TaRuAs (F-43m)
functional: r2SCAN meta-GGA
elastic shear modulus: 73.1 GPa
modulus of elasticity: 196 GPa
ν: 0.34
theoretical density: 11.3 g/cc
bulk modulus (K): 207 GPa
universal anisotropy: 0.20

Fd-3m ZnGa2O4(100) on Fd-3m CoCr2O4(100)
functional: r2SCAN+rVV10
minimum distance across the interface d_min: 1.96 Å
interfacial dipole energy: 0.353 eV

HoRhIn (P-62m)
functional: r2SCAN meta-GGA
remark: metallic, and in good metals electrons carry most of the heat
ratio of bulk modulus to shear modulus: 3.51
longitudinal sound velocity vL: 3.85 km/s
vt: 1.75 km/s
mean sound velocity vm: 1.97 km/s
Debye temperature θD: 214 K
amorphous limit of the lattice thermal conductivity: 0.54 W m⁻¹ K⁻¹

WP4O13 (P-1)
functional: r2SCAN+rVV10
electron effective mass me* along the a direction: 0.81 mₑ

K3PtP2 (C2/c)
functional: r2SCAN+rVV10
imaginary part of the interband dielectric function at 3 eV: 5.9
imaginary part of the interband dielectric function at 5 eV: 4.6

Ba2InBiP (P21/m)
functional: r2SCAN+rVV10
electric field gradient Vzz at In: -10.7 ×10²¹ V/m²
asymmetry parameter of the electric field gradient at In: 0.21
absolute value of eQV_zz/h at the indium nucleus: 199 MHz
max. NQR freq. (In): 33.1 MHz
electric field gradient Vzz at Bi: -41.0 ×10²¹ V/m²
asymmetry parameter of the electric field gradient at Bi: 0.48

glassy As0.19Te0.13Se0.37S0.31
functional: r2SCAN+rVV10
remark: a learned potential made the glass; this method failed its lab check; its conductivities tend to be low
thermal conductivity at 600 K from Allen-Feldman theory: 0.141 W m⁻¹ K⁻¹

Tl2InVF6 (P-1)
functional: r2SCAN+U
electric field gradient Vzz at V: -9.22 ×10²¹ V/m²
asymmetry parameter of the electric field gradient at V: 0.13
absolute value of eQV_zz/h at the vanadium nucleus: 11.6 MHz
max. NQR freq. (V): 2.48 MHz

glassy In0.12As0.26Te0.62
functional: r2SCAN+rVV10
remark: a learned potential made the glass
mass per unit volume: 5.55 g/cc

glassy Al0.78Zr0.22O1.61
functional: r2SCAN+rVV10
remark: a learned potential made the glass
average Born dynamical charge of aluminum: 2.86 e
average Born dynamical charge of oxygen: -2.03 e
average Born dynamical charge of zirconium: 4.63 e

Cs2NaInBi2 (Ibam)
functional: r2SCAN+rVV10
lattice thermal conductivity along the most conductive direction at 300 K (BTE, r2SCAN): 1.37 W m⁻¹ K⁻¹

LiGaSn2N4 (I-42m)
functional: HSE06 hybrid DFT
heat of formation: -0.1 eV/atom

SmPtAl (Pnma)
functional: r2SCAN meta-GGA
mean Sm Bader volume: 18.3 Å³
mean Pt Bader volume: 32.8 Å³
mean Al Bader volume: 9.9 Å³

Y3ScO6 (Ia-3), neutral Y vacancy, yttrium chemical potential at its upper limit
functional: r2SCAN meta-GGA
unrelaxed defect formation energy: 15.29 eV
net moment change: 1 μ_B

CaGe(BO3)2 (R-3)
functional: r2SCAN meta-GGA
rms thermal displacement of Ca atoms parallel to c at 298 K: 0.073 Å
root-mean-square displacement of calcium perpendicular to the c axis at 298 K: 0.082 Å
rms thermal displacement of Ge atoms parallel to c at 298 K: 0.066 Å
root-mean-square displacement of germanium perpendicular to the c axis at 298 K: 0.054 Å
rms thermal displacement of B atoms parallel to c at 298 K: 0.076 Å
root-mean-square displacement of boron perpendicular to the c axis at 298 K: 0.062 Å

FrNiBr3 (P63/mmc)
functional: HSE06 hybrid DFT
calculated min. direct gap: 3.70 eV
calculated band-gap energy (incl. SOC): 3.56 eV

YbNbO4 (C2/c)
functional: r2SCAN and HSE06
highest longitudinal-optic (LO) polar mode frequency: 856 cm^-1

Ba2InSbO6 (Fm-3m), K on Ba's site, in the growth that favours it most
functional: r2SCAN with HSE06 band edges
remark: further charges may be stable
formation energy for EF in the middle of the band gap: 0.93 eV

Ba3FeO5 (Pnma)
functional: r2SCAN+U
E_hull: 22 meV/atom
theoretical density: 5.75 g/cc

Si2Ge3C (Imm2)
functional: DFT-LDA
frequency of the lowest Γ-point optical mode (negative values denote imaginary frequencies): 98.27 cm^-1

Zn2SnSiN4 (Pmn21), Si antisite on the Sn site, in equilibrium with the host's decomposition products
functional: r2SCAN with HSE06 band edges
formation energy for EF in the middle of the band gap: 0.90 eV

Pd2PtZn9 (P-1)
functional: r2SCAN meta-GGA
palladium 4d occupation number per atom: 9.6
occupied Pd 4d band center relative to the Fermi level: -3.35 eV
platinum 5d occupation number per atom: 9.4
occupied Pt 5d band center relative to the Fermi level: -3.56 eV
zinc 3d occupation number per atom: 10
occupied Zn 3d band center relative to the Fermi level: -7.69 eV

V2Pd (P4/nmm)
functional: PET-OMat-S (machine-learned potential)
G_Hill: 44.55 GPa
modulus of elasticity (Hill average): 123.1 GPa
C11: 225.1 GPa
C12: 151.6 GPa
C13: 148.7 GPa
C33: 211.9 GPa

TiV2Al4 (I4/mmm)
functional: r2SCAN meta-GGA
titanium 3d occupation number per atom: 2.9
occupied Ti 3d band center relative to the Fermi level: -1.39 eV
vanadium 3d occupation number per atom: 4.0
occupied V 3d band center relative to the Fermi level: -1.57 eV
aluminum 3p occupation number per atom: 2.4
occupied Al 3p band center relative to the Fermi level: -3.28 eV